hexagonal ZnTiO<sub>3</sub>, +2.4% isotropic strain within the (0001) plane by PBEsol => calculated band gap 3.03 eV [measured: unstrained ZnTiO3 (R-3): band gap 3.1 eV]
monoclinic KUBS<sub>4</sub> (space group P2<sub>1</sub>/m) by r2SCAN => nearest neighbours (B–S) 1.93 Å, nearest neighbours (U–S) 2.66 Å, nearest neighbours (K–S) 3.30 Å
monoclinic MgNiIn (space group P2<sub>1</sub>/m) by r2SCAN => absorption of a small sphere in water (400 to 700 nm) 18 μm²/μm³, absorption of a small sphere in water (700 to 1350 nm) 6.5 μm²/μm³
cubic FeCo<sub>10</sub>B<sub>3</sub> (space group Fm-3m) by r2SCAN => mean Bader basin volume (Fe) 10.7 Å³, mean Bader basin volume (Co) 10.5 Å³, mean Bader basin volume (B) 7.5 Å³
rock-salt LiCl by BEEF-vdW => isotropic shear modulus 21.3 GPa, isotropic Young's modulus 52.5 GPa, isotropic Poisson's ratio 0.230, elastic constant C11 52.7 GPa, elastic constant C12 22.3 GPa, elastic constant C13 22.3 GPa [measured: shear modulus 19.26 GPa (rock salt, 295 K, Hill average of measured single-crystal constants, ultrasonic pulse), Young's modulus 47.97 GPa (NaCl structure, polycrystal, 298 K, Voigt-Reuss-Hill average of single-crystal constants, from single-crystal elastic constants), Poisson's ratio 0.248 (rock salt, 295 K, Hill average of measured single-crystal constants, ultrasonic pulse), C11 49.4 GPa (rock-salt, single crystal, 298 K), C12 23.1 GPa (single crystal, 295 K)]
tetragonal YPd<sub>2</sub>O<sub>4</sub>(001) slab (space group I4<sub>1</sub>/a), a half-occupied layer of Pd termination above 2 O by r2SCAN => tensile surface stress averaged over directions -0.7 N/m
orthorhombic Ag<sub>3</sub>Sn(100) on top of orthorhombic Bi<sub>2</sub>TeO<sub>6</sub>(110) by r2SCAN+rVV10 => shortest distance across 2.05 Å, interface dipole -0.00831 eV
trigonal SbB<sub>2</sub>O<sub>4</sub>F (space group P3<sub>2</sub>), hole-type charge carriers by r2SCAN with spin–orbit coupling => highest power factor over relaxation time (300 K) 12 ×10¹⁰ W/(m K² s), highest power factor over relaxation time (600 K) 22 ×10¹⁰ W/(m K² s), highest power factor over relaxation time (900 K) 27 ×10¹⁰ W/(m K² s)